Simulation summary

We ran PBE+D3(BJ) on Nb2Mo2S5Se3 [P3m1] and found that its conventional cell volume (12 atoms) is 226.3 Å³. We ran Stillinger-Weber (force field) on Zn2Cd2SSe2Te [Amm2] and found that its conventional cell volume is 413.4 Å³ and its number of formula units Z is 2.